DFT results

SrAg2TiSe4 (I222, No. 23) | HSEsol | magnetic moment per formula unit 0.00 μB
BaZnH (Cmcm, No. 63) | r2SCAN+rVV10 | magnetic moment per formula unit 0.00 μB
Dy4SiSe3 (I4/mmm, No. 139) | r2SCAN+SOC (remark: another spin order may be lower) | magnetic moment per formula unit 18.38 μB
CaMg3O4 (Pm-3m, No. 221) | r²SCAN | magnetic moment per formula unit 0.00 μB
CdI2-type silicon disulfide (P-3m1, No. 164) | r2SCAN+rVV10 | magnetic moment per formula unit 0.00 μB
Ca2NiHg (Cmcm) | r²SCAN (remark: the magnetic order is undecided) | magnetic moment per formula unit 0.00 μB
MnNb3Se8 (P-6m2, No. 187) | r2SCAN+rVV10 | magnetic moment per formula unit 2.59 μB
GeSb2O7 (C2/c) | r²SCAN | magnetic moment per formula unit 0.00 μB